monoclinic Al2Ge2TeSe (P2/m)
functional: SG4
harmonic mean of the directional hole effective masses: 0.296 m_0

rhombohedral ZnCN2 (R-3m)
functional: r2SCAN meta-GGA
remark: doubtful
harmonic mean of the directional hole effective masses: 0.877 m_0

orthorhombic K2SiAsP (Ima2)
functional: mTASK
remark: doubtful
harmonic mean of the directional hole effective masses: 1.242 m_0

orthorhombic Mg2KF5 (Immm), in the unit cell of KCd2F5
functional: GGA-PBEsol
remark: doubtful
harmonic mean of the directional hole effective masses: 3.451 m_0